Calculated properties

formula	symmetry	functional	B_0 [GPa]
orthorhombic Nb3CN2	No. 71	PET-OMat-S (machine-learned potential)	277
Ba2Zn3AlSn4	P-4m2	r²SCAN	50